{"compound": "tetragonal Al3 Rh1 Ru2", "space_group": "P4/mmm", "method": "PBEsol", "ρ × λ parallel to the c axis [10⁻¹⁶ Ω m²]": 10.10}
{"compound": "tetragonal Al1 Cu1 Mg4", "space_group": "I422", "method": "PBEsol", "ρ × λ parallel to the c axis [10⁻¹⁶ Ω m²]": 11.33}
{"compound": "rhombohedral Al2 Cu3 Ge1", "space_group": "R-3m", "method": "PBEsol", "ρ × λ parallel to the c axis [10⁻¹⁶ Ω m²]": 8.779}
{"compound": "Mg2LaPtGa", "space_group": "I4mm", "method": "PBEsol", "ρ × λ parallel to the c axis [10⁻¹⁶ Ω m²]": 18.88}